compound  symmetry  theory  result
YFe3Sn2  P-62m  PBE  cell volume V (18 atoms) 326.9 Å³; volume per atom 18.16 Å³
ordered ScSe0.5S0.5  P63/mmc, #194  r²SCAN  cell volume V 151.3 Å³; number of atoms in the cell 8; volume per atom 18.91 Å³
SrAu5  F-43m  mBEEF  cell volume V 482.0 Å³; number of atoms in the cell 24
hexagonal perovskite BaNiO3  -  r2SCAN+U  cell volume V 132.1 Å³; number of atoms in the cell 10
rocksalt GaP  -  r²SCAN  cell volume V 133.8 Å³; number of formula units Z 4
TaW3Mo8  Immm  r2SCAN+SOC  cell volume V 380.8 Å³; number of formula units Z 2
C4 Ge3 Sn1  Pm, #6  PET-OMAD-S (machine-learned potential)  cell volume V 111.0 Å³; number of formula units Z 1
Sr3In  P4/mmm  PET-OMAD-S (machine-learned potential)  cell volume V 168.7 Å³; number of atoms in the cell 4